DFT results

Ga3Tb in P6_3/mmc, No. 194 / r2SCAN / superconducting Tc at mu* = 0.10 in the absence of 4f moments: 0.24 K / superconducting Tc at mu* = 0.16 in the absence of 4f moments: 0.00 K
Al7Au3Pr in R-3c, No. 167 / r2SCAN / superconducting Tc at mu* = 0.10 in the absence of 4f moments: 0.00 K / superconducting Tc at mu* = 0.16 in the absence of 4f moments: 0.00 K